Mn₂CoGe in Imm2 (T = 300 K) was studied in r2SCAN, where its cubic forces at classical thermal displacements percent of harmonic equals 16, its four phonon percent of heat carrying phonons scattering equals 6 and its tunnelling percent of conductivity equals 4.
copper(II) aluminate in I4₁/amd (T = 600 K) was studied in r2SCAN, where its cubic forces at classical thermal displacements percent of harmonic equals 19, its four phonon percent of heat carrying phonons scattering equals 16 and its tunnelling percent of conductivity equals 32.
Within r²SCAN+rVV10, Cu₂SnTe₃ in Imm2 (T = 300 K) is found to have a cubic forces at classical thermal displacements percent of harmonic of 22, a four phonon percent of heat carrying phonons scattering of 18 and a tunnelling percent of conductivity of 1.
Within r²SCAN+rVV10, TlAcI in R3̄m (T = 600 K) is found to have a cubic forces at classical thermal displacements percent of harmonic of 30, a four phonon percent of heat carrying phonons scattering of 21 and a tunnelling percent of conductivity of 12.
CaMg₂SbN in P4/mmm (T = 300 K) was studied in r2SCAN, where its cubic forces at classical thermal displacements percent of harmonic equals 14, its four phonon percent of heat carrying phonons scattering equals 16 and its tunnelling percent of conductivity equals 4.
Within r²SCAN+U, BaNiCr₂O₈ in R3̄ (T = 600 K) is found to have a cubic forces at classical thermal displacements percent of harmonic of 20, a four phonon percent of heat carrying phonons scattering of 17 and a tunnelling percent of conductivity of 26.
antifluorite dirubidium sulfide in Fm3̄m (T = 300 K) was studied in r²SCAN+rVV10, where its cubic forces at classical thermal displacements percent of harmonic equals 29, its four phonon percent of heat carrying phonons scattering equals 18 and its tunnelling percent of conductivity equals 2.
vanadium tetraphosphide in C2/c (T = 300 K) was studied in r2SCAN, where its cubic forces at classical thermal displacements percent of harmonic equals 15, its four phonon percent of heat carrying phonons scattering equals 4 and its tunnelling percent of conductivity equals 1.
Within r²SCAN+U, ZnNiAl₄O₈ in R3m (T = 600 K) is found to have a cubic forces at classical thermal displacements percent of harmonic of 20, a four phonon percent of heat carrying phonons scattering of 7 and a tunnelling percent of conductivity of 34.
Within r2SCAN, Nb3B4 in Immm (at 600 K) is found to have a cubic forces at classical thermal displacements percent of harmonic of 16, a four phonon percent of heat carrying phonons scattering of 6 and a tunnelling percent of conductivity of 1.
iron(III) oxyfluoride in P4₂/m (T = 300 K) was studied in r²SCAN+U, where its cubic forces at classical thermal displacements percent of harmonic equals 15, its four phonon percent of heat carrying phonons scattering equals 7 and its tunnelling percent of conductivity equals 5.
Within r²SCAN+rVV10, Ca2MgAs2 in Cmc21 (at 600 K) is found to have a cubic forces at classical thermal displacements percent of harmonic of 24, a four phonon percent of heat carrying phonons scattering of 9 and a tunnelling percent of conductivity of 13.